NaCrF6 [Pnma] / r²SCAN+U / net magnetic moment μ 0.12 μB/atom
Rh8Sr3B6 [Fmmm, #69] / r²SCAN / imaginary part of the interband dielectric function at 0.5 eV 26 / imaginary part of the interband dielectric function at 0.75 eV 21 / imaginary part of the interband dielectric function at 1 eV 26 / imaginary part of the interband dielectric function at 1.25 eV 24 / imaginary part of the interband dielectric function at 1.5 eV 21 / imaginary part of the interband dielectric function at 2 eV 16
Zn3InAlO6 [R3m] / r²SCAN (remark: without LO-TO splitting) / highest-frequency Γ mode without LO–TO splitting 697 cm^-1
Al8Ca3 [Immm, #71] / r²SCAN / 450 nm reflectance 62 % / 550 nm reflectance 57 % / 633 nm reflectance 56 % / 650 nm reflectance 57 %